Computed values

[r2SCAN+U] monoclinic CaVP₂O₈ (space group C2/m, #12): C44 = 75.8 GPa, C55 = 54.8 GPa, C66 = 61.2 GPa, C15 = -26.1 GPa, C25 = -23.1 GPa, C35 = -8.1 GPa
[r2SCAN+rVV10] rhombohedral CaSrAsI (space group R3m, #160): zz component of the Sr electric-field-gradient tensor in its principal axis system = 2.43 ×10²¹ V/m², EFG asymmetry (Sr) = 0.00, unsigned quadrupole coupling constant (QCC) of Sr = 17.9 MHz, highest zero-field quadrupole resonance frequency of the Sr nuclei = 2.99 MHz, zz component of the Ca electric-field-gradient tensor in its principal axis system = 2.03 ×10²¹ V/m², EFG asymmetry (Ca) = 0.00
[hybrid DFT (HSE06)] Fr3CrF6 (space group Fm-3m): calculated min. direct gap = 5.60 eV, calculated band gap including spin-orbit coupling = 5.58 eV
[r2SCAN+rVV10] Rb2US3 (space group C2/m): distance between the nearest uranium and sulfur atoms = 2.74 Å, distance between the nearest rubidium and sulfur atoms = 3.13 Å